{"formula": "tetragonal Sn2AuMgBa", "sg": "I-4m2, tetragonal", "xc": "r2SCAN meta-GGA", "energy above hull [meV/atom]": 54, "cohesive energy [eV/atom]": 3.35, "states at Fermi level [per eV per atom]": 0.25, "unenhanced Sommerfeld coefficient [mJ/(mol K²)]": 3.00, "density [g/cm³]": 7.21, "formation energy with spin-orbit coupling [eV/atom]": -0.613}
{"formula": "tetragonal Al2Cu9Ge", "sg": "P4/mmm, tetragonal", "xc": "r2SCAN meta-GGA", "energy above hull [meV/atom]": 21, "cohesive energy [eV/atom]": 3.96, "states at Fermi level [per eV per atom]": 0.27, "unenhanced Sommerfeld coefficient [mJ/(mol K²)]": 7.6, "density [g/cm³]": 7.95}
{"formula": "TiNbO4", "sg": "I-4m2", "case": "-2% uniaxial strain along [001]", "xc": "PBEsol+DMFT", "electronic heat capacity coefficient γ [mJ/(mol K²)]": 35.004}
{"formula": "W4CoAl3", "sg": "Cm", "case": "on the lattice of Ti4CoAl3", "xc": "PBEsol+DMFT", "electronic heat capacity coefficient γ [mJ/(mol K²)]": 18.432}